Computed values

| formula | symmetry | method | unit cell volume (hexagonal axes, Z = 3) [Å³] |
|---|---|---|---|
| rhombohedral Nb2Os3Sn2 | R3m, rhombohedral | r²SCAN | 374.3 |